crystal	symmetry	method	result
CdInPS	R3m, No. 160	r2SCAN and r2SCAN+rVV10	refractive index n⊥ for polarisation normal to c 2.745; nc 2.667
CaNb2F12	C2	r2SCAN	refractive index n for polarisation along θ = 21° from z, φ = 0° from x 1.500; n (E ∥ b) 1.506; refractive index n for polarisation along θ = 69° from z, φ = 180° from x 1.507
α-gallium(III) arsenate	-	r2SCAN	refractive index n⊥ for polarisation normal to c 1.698; nc 1.726
ordered BaHf0.25Ti0.75O3	I4mm, No. 107	r2SCAN	refractive index n⊥ for polarisation normal to c 2.318; nc 2.237
Ba3B6O11F2	P21	r2SCAN	refractive index n for polarisation along θ = 36° from z, φ = 180° from x 1.627; refractive index n for polarisation along θ = 54° from z, φ = 0° from x 1.675; n (E ∥ b) 1.675
Ca2LaVN4	Pmn2_1, No. 31	r2SCAN	n (E ∥ a) 2.495; n (E ∥ b) 2.330; nc 2.405